First-principles data

monoclinic HfO2 in P21/c, monoclinic, Ba at the Hf position (Ba_Hf) by DFT-HSE06 (remark: the host may rearrange around Ba_Hf(0)) => net spin moment (charge 0) 0 μB